Crystal, Symmetry, Method, Volume of the conventional unit cell [Å³], Number of formula units Z, Volume per atom [Å³]
Cs2HgGeTe4, I-42m, HSEsol, 598.2, 2, 37.39